{"formula": "Fe₆PtNi", "sg": "#123", "case": "P4/mmm configuration, 67% heteroatomic pairs", "xc": "MS-B86bl", "magnetic moment [μ_B/atom]": 2.24}
{"formula": "Ba3AuZn", "sg": "P21/m", "xc": "r²SCAN", "remark": "metallic, and in good metals electrons carry most of the heat", "B/G ratio": 2.03, "compressional wave velocity [km/s]": 2.18, "transverse elastic wave velocity vt [km/s]": 1.19, "mean sound velocity vm [km/s]": 1.33, "Debye temp. [K]": 113, "amorphous limit of the lattice thermal conductivity [W/(m K)]": 0.21}
{"formula": "RbAg₂BiCl₆", "sg": "#146", "xc": "r²SCAN+rVV10", "conduction-band effective mass parallel to the ab plane [m0]": 0.96, "electron effective mass along the c axis [m0]": 7.8}
{"formula": "Sr₂Ca₆IrPt", "sg": "#225", "xc": "r²SCAN", "unscreened Drude plasma frequency ħω_p [eV]": 3.39, "lowest plasmon energy ħω_pl [eV]": 5.62, "−Re(ε)/Im(ε) at a wavelength of 633 nm": 0.40, "fraction of incident sunlight absorbed by an opaque specimen [%]": 42, "daylight transmission at 10 nm thickness [%]": 45, "⟨ε2^inter⟩ (800–2500 nm)": 26}
{"formula": "AcCrUO6", "sg": "P-31c", "xc": "HSE", "calculated bandgap energy [eV]": 3.16}
{"formula": "Pd2AuSbSn", "sg": "P3m1", "xc": "GGA-PBEsol", "atomic volume [Å³ per atom]": 19.4}
{"formula": "Mg3Rh2Ga7", "sg": "C2/c", "xc": "r²SCAN", "density of states at the Fermi level [per eV per atom]": 0.30}
{"formula": "BaSrPdF₆", "sg": "#41", "xc": "HSE", "clamped-ion dielectric permittivity ε(∞)": 2.35, "index of refraction (n)": 1.53, "n_max − n_min": 0.031, "reflectance in the transparent region below the gap": 0.044, "electronic dipole polarizability [Å³ per formula unit]": 11.2}
{"formula": "BaNiCrS₃", "sg": "#63", "xc": "r²SCAN+SOC", "Ni orbital moment for magnetization along the b axis [μB]": 0.065, "orbital moment per Ni atom (M ∥ c) [μB]": 0.073}
{"formula": "amorphous SiN:H (43 at.% Si, 31 at.% N and 26 at.% H, 1.986 g/cm3)", "xc": "r²SCAN+rVV10", "remark": "a learned potential made the glass", "Cahill-Pohl minimum thermal conductivity at 300 K [W/(m K)]": 1.2, "glass-limit thermal conductivity from Cahill's formula for T ≫ ΘD [W/(m K)]": 1.4, "longitudinal speed of sound [km/s]": 6.82, "transverse sound velocity vt [km/s]": 4.11}
{"formula": "NaPtPS4", "sg": "I4/mcm", "xc": "r²SCAN shifted to the HSE06 gap", "refractive index extrapolated to infinite wavelength": 2.25, "clamped-ion dielectric permittivity ε(∞)": 5.07, "real refractive index (589 nm)": 2.36, "Δn (long-wavelength limit)": 0.497, "birefringence at 589 nm": 0.602, "Abbe number Vd": 14}
{"formula": "K₃IrF₇", "sg": "#8", "xc": "r²SCAN shifted to the HSE06 gap", "refractive index (589 nm, 25° from c)": 1.51, "refractive index at 589 nm for light polarized at 44° to a": 1.55, "refractive index at 589 nm for light polarized along b": 1.56}